First-principles data

Compound; Space group; System; Theory; Result
CuAl3P2Se2; P-4m2, No. 115; vacant Cu site (Va_Cu); HSE06; "transition level ε(0/-) measured from the VBM 0.18 eV; transition level ε(0/-) measured down from the CBM 1.73 eV"
AgRhS2; P21/m, No. 11; neutral vacant Ag site (Va_Ag); r2SCAN; ΔM_tot per vacancy 0.00 μ_B
AgHg2InTe4; Pmn21, No. 31; -; r2SCAN+rVV10; magnetic moment 0.00 μB/atom
Fm-3m NaBr(100) on Fm-3m Mg2Sn(111); -; -; r2SCAN+rVV10; "work of separation W_sep 0.40 J m⁻²; minimum interfacial distance 2.75 Å; interface dipole (ID) -0.87 eV"